DFT results

Q: What does r2SCAN+U give for Ni$_2$V$_3$W(PO$_4$)$_6$ (P1)?
A: The electrons per atom (filled shells, Ni 3d) is 8.2, the band centre from the valence band top (filled shells, Ni 3d) is -4.82 eV, the electrons per atom (filled shells, V 3d) is 3.1, the band centre from the valence band top (filled shells, V 3d) is -2.44 eV, the electrons per atom (filled shells, W 5d) is 3.3 and the band centre from the valence band top (filled shells, W 5d) is -6.04 eV.

Q: What does r2SCAN+rVV10 give for C$_2$H$_6$K$_3$O$_8$P (P$\bar{1}$)?
A: The energy above hull is 66 meV/atom, the cohesive energy is 4.46 eV/atom and the density is 2.14 g/cm³.